According to r2SCAN meta-GGA, B₃LaMgSi in No. 123 has a cell volume (Z = 6) of 532.8 Å³ and a volume per atom of 14.80 Å³.